DFT results

Compound; System; Method; Remark; Highest stable charge [e]; Lowest stable charge [e]
3C-CSi; B–Al defect pair (B(C)–Al(Si)); hybrid DFT (HSE06); shallow levels aren't counted; 0; -2